Crystal, Functional, Remark, Result
V(110)/CaF₂(111) interface, r2SCAN+rVV10, this method failed a lab check: a work of adhesion's change between two substrates, work of separation W_sep 0.64 J/m2; W_ad (capped at 2γ_metal) 0.64 J/m2; contact angle θ 141 deg
rhombohedral CaCN₂(01-12) covered by tetragonal BAsO₄(100), r2SCAN+rVV10, -, work of separation W_sep 0.54 J/m2; closest atomic contact across the interface 2.01 Å; interface dipole potential 1.72 eV
rhombohedral CuInO₂(01-12) covered by cubic ZnGa₂O₄(111), r2SCAN+rVV10, -, work of separation W_sep 1.59 J/m2; closest atomic contact across the interface 1.83 Å; interface dipole potential -1.37 eV
orthorhombic Cu₂CdSiSe₄(110) covered by monoclinic MoTe₂(001), r2SCAN+rVV10, this method failed a lab check: work of separation, work of separation W_sep 0.27 J/m2